First-principles data

- CuIn3Sb2Te2 [P-4m2]: r2SCAN+rVV10 volume of the unit cell 257.9 Å³, number of formula units Z 1
- Sb4As2Te3S [Cm]: r2SCAN+D3(BJ) conventional cell volume 585.2 Å³, number of formula units Z 2
- rhombohedral Ni$_{3}$PSn$_{2}$Cl [R3m]: PET-OMat-S (machine-learned potential) unit cell volume (hexagonal axes, 21 atoms) 353.8 Å³
- monoclinic LiRuO$_{3}$ [P2$_{1}$/m]: SevenNet-0 (machine-learned potential) unit cell volume 124.1 Å³, number of formula units Z 2
- orthorhombic Sc$_{2}$HfNiCu$_{2}$Al$_{3}$ [Amm2]: r2SCAN volume of the conventional unit cell 290.2 Å³, number of atoms in the cell 18
- Rb2LiMoCl6 [Fm-3m]: r2SCAN+U+rVV10 volume of the unit cell 995.2 Å³, number of atoms in the cell 40
- monoclinic Ba$_{4}$CoNi$_{3}$Ga$_{8}$ [Cm]: r2SCAN cell volume 699.3 Å³, number of atoms in the cell 32
- cubic In$_{2}$SiCl$_{6}$ [Fm$\bar{3}$m]: r2SCAN+rVV10 unit cell volume (Z = 4) 874.1 Å³
- MgPt3O8 [R-3m]: r2SCAN+rVV10 volume of the conventional unit cell (hexagonal axes, Z = 3) 417.6 Å³
- rhombohedral Ca$_{2}$MnIr$_{3}$ [R$\bar{3}$m]: r2SCAN unit cell volume (hexagonal axes) 320.9 Å³, number of atoms in the cell 18
- InAl2P3 [Immm]: rev-vdW-DF2 unit-cell volume 214.4 Å³, number of formula units Z 2, volume per atom 17.86 Å³
- cubic V$_{2}$MnSi [Fm$\bar{3}$m]: PBEsol cell volume V (Z = 4) 192.8 Å³
- tetragonal NbNiPt$_{5}$ [P4/mmm]: r2SCAN cell volume V (7 atoms) 108.9 Å³
- orthorhombic MoRuNi$_{2}$ [Pmmm]: PBEsol unit cell volume 49.28 Å³, number of atoms in the cell 4
- AgAu2TeSe3Br [Cm]: HSE06 (remark: doubtful: it relaxed to a cell whose proportions differ from the given one's by over 8%) unit cell volume (16 atoms) 476.8 Å³, volume per atom 29.80 Å³
- trigonal SnGe$_{4}$Pb [P3m1]: PET-OMAD-S (machine-learned potential) volume of the conventional unit cell 165.8 Å³, number of formula units Z 1
- rock-salt CaSe: HSE06+D3 cell volume (8 atoms) 198.5 Å³
- AlBNAs [P-6m2]: LDA unit cell volume (4 atoms) 60.49 Å³
- W2MoSi6 [C2/m]: PBEsol volume of the unit cell 240.9 Å³, number of atoms in the cell 18, volume per atom 13.38 Å³
- rhombohedral In$_{3}$BAsSb$_{3}$ [R3m]: HSE06 unit-cell volume (hexagonal axes) 696.8 Å³, number of atoms in the cell 24
- hexagonal InBN$_{2}$ [P$\bar{6}$m2]: r2SCAN+rVV10 unit-cell volume 60.10 Å³, number of formula units Z 1
- orthorhombic Zr$_{3}$NiIr$_{2}$GaAl$_{2}$ [Amm2]: r2SCAN volume of the unit cell 301.7 Å³, number of formula units Z 2, volume per atom 16.76 Å³
- BaCaRu2O6 [Imm2]: MACE-MPA-0 (machine-learned potential) volume of the unit cell (20 atoms) 253.6 Å³, volume per atom 12.68 Å³
- alpha-SrCN$_{2}$: r2SCAN+rVV10 unit cell volume 262.7 Å³, number of atoms in the cell 16, volume per atom 16.42 Å³
- ZnMn2(PO4)2·H2O [P21/c]: r2SCAN+U cell volume V 693.1 Å³, number of formula units Z 4, volume per atom 10.83 Å³
- triclinic AgZn$_{3}$GaS$_{5}$ [P1]: r2SCAN+rVV10 conventional cell volume 402.2 Å³, number of atoms in the cell 20
- tetragonal Si$_{5}$C$_{3}$Ge$_{2}$ [I$\bar{4}$m2]: PBE conventional cell volume 283.0 Å³, number of formula units Z 2
- Cs2CoO3 [Cmce]: r2SCAN cell volume 1040 Å³, number of formula units Z 8
- rhombohedral CsY$_{2}$Zr$_{2}$N$_{5}$ [R$\bar{3}$m]: r2SCAN unit cell volume (hexagonal axes, 30 atoms) 458.1 Å³
- monoclinic Mn$_{2}$F$_{3}$I [Cm]: rVV10 (remark: not the ground state) volume of the unit cell 260.4 Å³, number of formula units Z 2
- zinc-blende InP [F$\bar{4}$3m]: PBEsol volume of the unit cell (Z = 4) 202.6 Å³, volume per atom 25.33 Å³
- trigonal NaCaScF$_{6}$ [P312]: r2SCAN unit cell volume 127.1 Å³, number of formula units Z 1